Simulation summary

crystal & symmetry & theory & g(E$_F$) [per eV per atom] \\
\hline
Ca$_{12}$Ag$_6$In & Im$\bar{3}$, #204 & r²SCAN & 0.78 \\
Sr$_5$Ga$_2$Al$_3$Sn & P$\bar{6}$m2, #187 & r²SCAN & 0.37 \\
Sr2MnPt4Ge3 & P-4m2 & r²SCAN & 0.42 \\
VMnAs & P4/nmm, #129 & r²SCAN & 0.40 \\
TiAgAl & Cmcm & r²SCAN & 0.39 \\
MnSn2S4 & Cmmm & r²SCAN & 0.45 \\
Zr$_3$Fe & Immm, #71 & r²SCAN & 0.85 \\
MgIr$_4$B$_4$ & P4$_2$/nmc, #137 & r²SCAN & 0.30 \\
MgZrCdTl & Pmmm, #47 & r²SCAN & 0.38 \\
Ba3AgGa & C2/m & r²SCAN & 0.79 \\
Sc$_2$GaB$_2$ & Cmmm, #65 & r²SCAN & 0.28 \\
SrAuAl$_4$ & Cmcm, #63 & r²SCAN & 0.27 \\
Ta$_2$Mn$_{21}$C$_6$ & Fmm2, #42 & r²SCAN & 0.50 \\
Y$_4$RhAl$_{12}$ & Im$\bar{3}$m, #229 & r²SCAN & 0.27 \\
Ca$_3$AgSn & Cmcm, #63 & r²SCAN & 0.39 \\
Zr$_4$FeCo$_3$ & I4/mmm, #139 & r²SCAN & 0.52 \\
HoOs$_2$Si$_2$ & I4/mmm, #139 & r²SCAN & 0.51 \\
AcAg$_2$ & P6/mmm, #191 & r²SCAN & 0.54 \\
La$_6$In$_5$Sn & Cmmm, #65 & r²SCAN & 0.40 \\
H$_2$ICl$_2$ & C2/c, #15 & r2SCAN+rVV10 & 0.072 \\
La2MnNi4Ge3 & P-4m2 & r²SCAN & 0.55 \\
Ta$_4$MoFe & P4/mmm, #123 & r²SCAN & 0.57 \\
Ta5NiRu6 & Immm & r²SCAN & 0.52 \\
KCrCl$_2$F & P4/mmm, #123 & r2SCAN+U & 0.043 \\